First-principles data

HfV3O9 (C2) was studied in r2SCAN+U (remark: the magnetic order is undecided), where its net magnetic moment equals 1.00 μB/formula unit.